Computed values

| Formula | Space group | Method | Remark | Result |
|---|---|---|---|---|
| tetragonal Cu1 F6 Li2 Mg1 | P4/mmm | r²SCAN+D3(BJ) | - | unit cell volume (Z = 1) 116.5 Å³ |
| MnGaGe | I4/mmm | r²SCAN | doubtful | volume of the unit cell (Z = 4) 189.3 Å³ |
| trigonal Cl1 O1 Zr2 | P-3m1 | r²SCAN+rVV10 | - | volume of the unit cell 133.8 Å³; number of formula units Z 2 |
| trigonal Li4 Ni1 Si2 Zn1 | P-3m1 | PBE | - | unit cell volume (Z = 2) 236.0 Å³ |
| Rh2InSn | I4/mmm | WC | - | unit cell volume 134.8 Å³; number of atoms in the cell 8 |
| cubic Al3 O12 Sc2 Y3 | Ia-3d | PBE+D3 | - | unit cell volume 1878 Å³; number of formula units Z 8 |
| trigonal As2 Eu1 Mg2 | P-3m1 | PET-OMat-S (machine-learned potential) | - | conventional cell volume 123.0 Å³; number of formula units Z 1 |
| orthorhombic Al6 Co1 Fe2 Ru3 | Amm2 | PBEsol | - | unit-cell volume 298.1 Å³; number of atoms in the cell 24; volume per atom 12.42 Å³ |